{"compound": "ErOs2", "space_group": "P63/mmc, no. 194", "method": "r²SCAN", "plasma frequency [eV]": 4.03, "√⟨v_F²⟩ [×10⁵ m/s]": 3.22, "interconnect figure of merit ρλ [×10⁻¹⁶ Ω m²]": 10.4, "lowest free-carrier plasma energy [eV]": 3.53, "largest principal plasma frequency [eV]": 4.87, "electrical resistivity times electron mean free path (ρ·λ) for transport along the best axis [×10⁻¹⁶ Ω m²]": 7.18}
{"compound": "ThGa2", "space_group": "I41/amd", "system": "holes", "method": "r2SCAN+SOC", "remark": "The undoped crystal's own electrons and holes change the coefficient by 10 μV/K or more up to 10²⁰ per cm³ at 300 K, up to 10²⁰ at 600 K and up to 10²¹ at 900 K, and the second set's often at heavier doping and lower temperature too. Those values hang on the overlap, and on giving electrons and holes the same relaxation time. r2SCAN can close a real gap. HSE06 gives these bands no gap", "highest power factor normalised by the relaxation time at room temperature [×10¹⁰ W/(m K² s)]": 37, "highest power factor normalised by the relaxation time at 600 K [×10¹⁰ W/(m K² s)]": 59, "highest power factor normalised by the relaxation time at 900 K [×10¹⁰ W/(m K² s)]": 57}
{"compound": "W3Mo", "space_group": "Cmcm", "method": "r²SCAN", "unscreened Drude plasma energy [eV]": 7.37, "lowest-energy plasmon [eV]": 15.72, "fraction of incident sunlight absorbed by an opaque specimen [%]": 37, "daylight transmittance of a 10 nm film [%]": 17, "hyperbolic window width [eV]": 0.00, "mean imaginary dielectric constant ε₂ due to interband transitions at wavelengths of 800 to 2500 nm": 24}
{"compound": "CuAsO4", "space_group": "C2/m", "system": "Cu vacancy, in equilibrium with the phases into which the crystal would decompose", "method": "r2SCAN+rVV10 with HSE06 band edges", "E_form (E_F at midgap) [eV]": 2.99}
{"compound": "Mg2HgAs2", "space_group": "P3m1, no. 156", "method": "PBEsol", "VRH shear modulus G [GPa]": 19.77, "aggregate Young's modulus Y (VRH) [GPa]": 53.31, "C11 [GPa]": 90.76, "C12 [GPa]": 55.92, "C13 [GPa]": 35.60, "C33 [GPa]": 92.59}
{"compound": "Mg4AuBi", "space_group": "Pmc21, no. 26", "method": "r²SCAN", "Fermi-level density of states g(E_F) in the presence of SOC [per eV per atom]": 0.22}
{"compound": "ScCoSn", "space_group": "Pnma", "method": "r²SCAN", "average energy of a set of vacancies [eV]": 1.70}
{"compound": "Mn3O5F", "space_group": "P-1", "method": "r2SCAN+U", "shear modulus [GPa]": 93.3, "elastic modulus [GPa]": 243, "Poisson ratio": 0.30, "crystallographic density D_x [g/cm^3]": 4.96, "bulk modulus B [GPa]": 201, "universal anisotropy index A^U": 1.5}
{"compound": "Cs2RhClBr5", "space_group": "I4mm, no. 107", "method": "PBEsol", "net spin moment [μB per atom]": 0.11}
{"compound": "Cd2GeSiP4", "space_group": "I-4", "system": "holes", "method": "HSE06+SOC", "highest power factor normalised by the relaxation time at room temperature [×10¹⁰ W/(m K² s)]": 16, "highest power factor normalised by the relaxation time at 600 K [×10¹⁰ W/(m K² s)]": 47, "highest power factor normalised by the relaxation time at 900 K [×10¹⁰ W/(m K² s)]": 71}
{"compound": "RbKC2", "space_group": "Pnma, no. 62", "method": "r²SCAN", "b-axis hole mass m_h,b [mₑ]": 1.7, "hole effective mass along a [mₑ]": 9.4, "hole mass parallel to the c-axis [mₑ]": 14}
{"compound": "KInP", "space_group": "C2/m, no. 12", "method": "r2SCAN+rVV10", "band-gap shift per unit pressure [meV/GPa]": 68.8, "calculated hydrostatic deformation potential of the gap (dE_g/dlnV) [eV]": -2.21, "calculated rate of change of the minimum vertical gap with the natural logarithm of volume [eV]": -3.84, "bulk modulus B [GPa]": 32.1}
{"compound": "Pd12Sn3As", "space_group": "P4/mmm", "method": "r²SCAN", "mean imaginary dielectric constant ε₂ due to interband transitions at wavelengths of 800 to 2500 nm": 47}
{"compound": "ThO2", "space_group": "Pnma, no. 62", "method": "r²SCAN", "mean Bader charge on thorium atoms [e]": 2.75, "mean Bader charge on oxygen atoms [e]": -1.38}
{"compound": "BaPrSn2S6", "space_group": "Pmc21, no. 26", "method": "r²SCAN", "remark": "4f levels left out", "distance to the convex hull [meV/atom]": 0.0, "crystallographic density D_x [g/cm^3]": 4.78, "SOC-corrected formation energy [eV per atom]": -1.392, "expt.": "density = 4.896 g/cm³ (orthorhombic, single crystal, calculated from X-ray cell)"}
{"compound": "La3CS2", "space_group": "Fddd, no. 70", "method": "HSE06", "calculated energy band gap [eV]": 0.00}